When alpha-MgSO$_4$ (at 7.5 GPa) is calculated with r²SCAN, the θ$_D$^el is 711.6 K.
We ran GGA-PBEsol on Zr$_2$MoAu intermetallic (P4/mmm, No. 123) and found that its θ$_D$^el is 256.9 K.
When Mn2AlSi (I4mm) is calculated with HSE, the θ$_D$^el is 670.2 K.
We ran GGA-PBEsol on Ta$_5$NbW$_6$ intermetallic (Immm, No. 71) and found that its θ$_D$^el is 278.8 K.
When CrFeIr$_2$ intermetallic (Pmmm, No. 47) is calculated with LDA, the θ$_D$^el is 492.0 K.
When HfTe$_3$Se (Ama2, No. 40) is calculated with GGA-PBEsol, the θ$_D$^el is 198.1 K.
When Zr3CuN (Cmcm) is calculated with GGA-PBEsol, the θ$_D$^el is 421.4 K.
We ran Stillinger-Weber (force field) on Hg$_3$STe$_2$ (Cmc2$_1$, No. 36) and found that its θ$_D$^el is 151.0 K.